Simulation summary

compound  symmetry  method  result
Cd4SSe3  Pmmm  MACE-MPA-0 (machine-learned potential)  cell volume V 183.9 Å³; number of formula units Z 1
InAlNSb  P3m1  PET-OMat-S (machine-learned potential)  cell volume V (Z = 1) 88.86 Å³
Mg2(CH2O2N)(BO3)  C2  r²SCAN+rVV10  cell volume V 312.0 Å³; number of atoms in the cell 24
In3Al2N2P3  R3m  hybrid DFT (HSE06)  cell volume V (hexagonal axes, 30 atoms) 575.5 Å³; volume per atom 19.18 Å³
FePb2TaO6  C2/m  PET-OMat-S (machine-learned potential)  cell volume V 260.6 Å³; number of atoms in the cell 20
PaSeBr2  P21/m  r²SCAN+rVV10  cell volume V (8 atoms) 274.6 Å³; volume per atom 34.32 Å³
EuIr3B2  P6/mmm  DFT-PBEsol  cell volume V 79.81 Å³; number of atoms in the cell 6; volume per atom 13.30 Å³
Hf2IBr3  Pmn21  r²SCAN+rVV10  cell volume V 324.1 Å³; number of formula units Z 2
V5RhSi2  P-4m2  DFT-PBEsol  cell volume V 100.5 Å³; number of formula units Z 1
C14H12Br2O2  C2/c  r²SCAN+rVV10  cell volume V (120 atoms) 1292 Å³
BOF  Pca21  r²SCAN+D4  cell volume V (Z = 4) 110.6 Å³
BaFeCoP2  I-4m2  rMS-RPBEl  cell volume V 176.8 Å³; number of atoms in the cell 10
DyZr3N2  I4/mmm  DFT (r2SCAN)  cell volume V 203.6 Å³; number of formula units Z 2
BeAg2I3Br  Cm  DFT-PBEsol  cell volume V (Z = 2) 450.6 Å³
Tl4La3CeS8  R-3m  r²SCAN+rVV10  cell volume V (hexagonal axes) 1376 Å³; number of atoms in the cell 48
Th3PtCd5  P-62m  DFT (r2SCAN)  cell volume V (9 atoms) 225.1 Å³; volume per atom 25.01 Å³